Simulation summary

crystal, symmetry, functional, volume of the conventional unit cell [Å³], number of atoms in the cell
AlSiTe3, P-31m, r2SCAN+rVV10, 292.6, 10